{"compound": "tetragonal Cs4PuF10", "space_group": "I4/m", "method": "HSE06", "computed band gap [eV]": 0.00}
{"compound": "tetragonal ordered In0.25Ga0.25Al0.5N", "space_group": "I-42m", "system": "-1.2% (001) biaxial strain", "method": "r²SCAN", "computed band gap [eV]": 2.42}